Gd2Si2O7 (space group Pnma) was studied in PBEsol, at the ground state's structure, where its Ce(III) 5d level depth below E$_{C}$ (est.) equals 0.52 eV. tetragonal perovskite HfSrO$_{3}$ was studied in r2SCAN+U, at the ground state's structure, where its Ce(III) 5d level depth below E$_{C}$ (est.) equals 0.38 eV. Within PBEsol, at the ground state's structure, SrCaSiO4 (space group P21/c) (site: Sr) is found to have a Ce(III) 5d level depth below E$_{C}$ (est.) of 0.84 eV.